| compound | space group | case | functional | result | measured |
|---|---|---|---|---|---|
| zinc-blende ZnS | F-43m | temperature: 300 | HSE06 | largest principal value of the lattice thermal conductivity tensor at 300 K (HSE06, phonon BTE) 35.39 W/(m K); Tr(κL)/3 of the isotope-pure crystal at 300 K from the phonon Boltzmann equation with HSE06 39.50 W/(m K); HSE06-BTE ratio of four-phonon to total scattering for heat-conducting modes at T = 300 K 17.6 %; HSE06 BTE mean free path Λ50 at 50% thermal conductivity accumulation at 300 K 303.7 nm; BTE-calculated a-axis lattice thermal conductivity κL at T = 300 K at the HSE06 level 35.39 W/(m K); HSE06-BTE κl ∥ b at 300 K 35.39 W/(m K) | thermal conductivity 27 W/(m K) (cubic, single crystal, undoped) |
| Sn₂ZnBeAs₄ | No. 121 | - | HSE06 | largest principal value of the lattice thermal conductivity tensor at 300 K (HSE06, phonon BTE) 22.42 W/(m K) | - |